r2SCAN+rVV10 predicts that Fe2AlSb (P-3m1) has a unit-cell volume (72 atoms) of 1218 Å³ and a volume per atom of 16.92 Å³.
r²SCAN predicts that Ag3ZnGa7 (C2/m) has a unit cell volume (22 atoms) of 404.1 Å³.